First-principles data

In2Ga2P3As [P-4m2] was studied in HSE12s, where its conventional cell volume (8 atoms) equals 187.9 Å³.

FeLaO$_{3}$ [Imma] was studied in r2SCAN+U, where its conventional cell volume equals 243.4 Å³ and its number of formula units Z equals 4.

Within DFT (PBEsol), HfN$_{2}$W [P$\bar{6}$m2] is found to have a conventional cell volume of 43.14 Å³, a number of formula units Z of 1 and a volume per atom of 10.78 Å³.

Ca$_{2}$Ir$_{3}$Zn$_{14}$ [R$\bar{3}$m] was studied in DFT (r2SCAN), where its conventional cell volume (hexagonal axes, 57 atoms) equals 905.7 Å³.